Compound, Space group, Case, Functional, Remark, D(E) averaged from about 0.4 eV below to about 0.4 eV above EF [states/eV per atom]
BaSbAs2, C2/m, -, DFT (LDA), -, 0.151
YPtSiGe, Amm2, 1 + 1 superlattice, DFT (r2SCAN), -, 0.295
VSiSb, "P4/nmm, #129", "substitutional Zr on the vanadium site (Zr_V), 1 in every 8 substituted", DFT (PBEsol), -, 0.336
C8H6N2O2Te4, "P-1, #2", at 8 gigapascals, rVV10, -, 0.058
ordered FeSi0.75Ge0.25, "Im-3m, #229", -, vdW-DF2, doubtful, 0.585
RhAl3, P42/mnm, "neutral Al vacancy (8-fold site), 32-atom cell", hybrid DFT (HSE06), -, 0.224
MoHf2SnS8, "C2/m, #12", "neutral S vacancy (V_S) (next to 2 Hf and 1 Sn), 24-atom supercell", hybrid DFT (HSE06), "doubtful: a missing or small moment may come from starting with too little spin, or none", 0.267
CrMo3ZrHf, "R3m, #160", -, r2SCAN-L, -, 0.673